Crystal; Space group; Case; Functional; Binding energy of one added He atom [eV]; Volume that one added He atom takes up [Å³]; Change of the cell's net moment with one He atom added [μB]
Pa2Ni8CuSi; Pmmm; He interstitial; r2SCAN meta-GGA; -2.02; 4.9; 0.00
KTaN2; I-42d; interstitial He; r2SCAN meta-GGA; -0.63; 4.2; 0.00